DFT results

Q: What does r²SCAN with HSE06 band edges give for F at the O position in cubic Y$_{2}$O$_{3}$ (Ia$\bar{3}$, no. 206) (growth conditions giving the lowest defect formation energy) (remark: further charges may be stable)?
A: The formation energy at the VBM for charge state +1 is -4.29 eV and the formation energy at the VBM for charge state -1 is 6.32 eV.

Q: What does r2SCAN meta-GGA give for Y$_{5}$Cu$_{4}$Al (P4/mmm, no. 123)?
A: The shear modulus of elasticity is 36.9 GPa, the elastic modulus is 94.5 GPa, the ν is 0.28, the density is 5.65 g/cm³, the B is 72.3 GPa and the universal elastic anisotropy (A$_{U}$) is 0.10.

Task: estimate the r2SCAN meta-GGA result for Y$_{3}$Rh$_{2}$Ir$_{7}$ (R$\bar{3}$m, no. 166).
Answer: total DOS at the Fermi energy calculated with SOC 0.87 per eV per atom and cohesive energy with SOC 6.30 eV per atom

Q: What does r2SCAN meta-GGA give for CuNiFe$_{2}$Cr$_{8}$S$_{16}$ (R3m, no. 160)?
A: The effective mass of electrons is 4.00 m₀.

Task: estimate the r2SCAN meta-GGA result for YbAg3P2S8 (C2/c).
Answer: Ag 4d partial density of states at the Fermi level per eV per Ag atom 0.32, Yb 5d partial density of states at the Fermi level per eV per Yb atom 0.062, Yb 4f partial density of states at the Fermi level per eV per Yb atom 3.60, P 3p partial density of states at the Fermi level per eV per P atom 0.017 and S 3p partial density of states at the Fermi level per eV per S atom 0.41

Task: estimate the r²SCAN with spin–orbit coupling result for AgSbSe$_{2}$ (C2/c, no. 15).
Answer: energy separation of the spin-split valence bands 0.00 meV, linear-in-k valence-band spin-splitting parameter 0.00 eV Å, CB spin splitting 0.00 meV and spin-splitting parameter α of the conduction band 0.00 eV Å

Q: What does HSE06 hybrid DFT give for the (001) surface of Ca2GeS4 (Fddd) (11.3 Å film)?
A: The theoretical energy gap is 3.29 eV.

Task: estimate the r²SCAN+U result for KFe3(SO4)2(OH)6 (R-3m).
Answer: effective mass of electrons 4.80 m₀